Calculated properties

crystal, space group, method, result
Li₃NbO₄, #186, r²SCAN, unit cell volume (Z = 2) 177.9 Å³; volume per atom 11.12 Å³
Ca4H6O, P42/nmc, HSE, unit cell volume (22 atoms) 316.4 Å³
CaInSbSe, R3m, rMS-RPBEl, "unit cell volume (hexagonal axes, Z = 3) 446.9 Å³"
ScSe₂, #12, r²SCAN, unit cell volume 277.9 Å³; number of formula units Z 4; volume per atom 23.16 Å³
TiTaSi₂, #166, GGA-PBE, "conventional cell volume (hexagonal axes, Z = 3) 201.1 Å³"
Mg₂Co₃Pd₃C₂, #115, GGA-PBEsol, unit-cell volume 121.2 Å³; number of atoms in the cell 10; volume per atom 12.12 Å³
Cd₄HgS₄Te, #44, Stillinger-Weber (force field), conventional cell volume 530.5 Å³; number of atoms in the cell 20
TiMoWReS8, Pmm2, PBE+D3(BJ), unit cell volume (Z = 1) 205.5 Å³
Hg₂Mg₃S₂Te₃, #44, GGA-PBEsol, unit cell volume 583.7 Å³; number of atoms in the cell 20; volume per atom 29.19 Å³
Bi₄Se₃O₄, #38, HSE03, unit cell volume 434.3 Å³; number of formula units Z 2
Cd2Zn3S3Se2, R3m, r²SCAN, "unit cell volume (hexagonal axes, 30 atoms) 693.6 Å³; volume per atom 23.12 Å³"
Bi₄Se₅Te, #12, PBE+D3(BJ), unit cell volume (20 atoms) 579.8 Å³
V₃Mn₄Al, #47, r²SCAN, cell volume (8 atoms) 108.5 Å³; volume per atom 13.56 Å³
Hf2CSn, R-3m, r²SCAN, conventional cell volume (hexagonal axes) 210.3 Å³; number of atoms in the cell 12
MnRuAs, #189, GGA-PBEsol, cell volume V 128.2 Å³; number of atoms in the cell 9
NbPtSe₄, #10, r2SCAN+D3(BJ), unit cell volume (Z = 1) 134.6 Å³; volume per atom 22.43 Å³
Ru₄GeSi₃, #146, PET-OMat-S (machine-learned potential), unit cell volume (hexagonal axes) 326.6 Å³; number of atoms in the cell 24
Pb₂TiSnO₆, #123, SevenNet-l3i5+D3(BJ) (machine-learned potential), volume of the unit cell 130.3 Å³; number of atoms in the cell 10; volume per atom 13.03 Å³
CaBaTi2O6, P4mm, GGA-PBEsol, volume of the conventional unit cell (10 atoms) 120.1 Å³
Rb₂SrMgBi₂, #115, DFT-LDA, unit cell volume 230.9 Å³; number of atoms in the cell 6
KTiAsCl₂, #187, PET-OMat-S (machine-learned potential), volume of the conventional unit cell (5 atoms) 141.4 Å³
RbPrSe₂, #166, r2SCAN+rVV10, "unit-cell volume (hexagonal axes, Z = 3) 394.1 Å³; volume per atom 32.84 Å³"
Mg11Zn4TiS16, Fmm2, r²SCAN, cell volume (Z = 4) 2212 Å³; volume per atom 17.28 Å³
CsNaBe₂F₆, #15, r²SCAN, cell volume V 562.4 Å³; number of formula units Z 4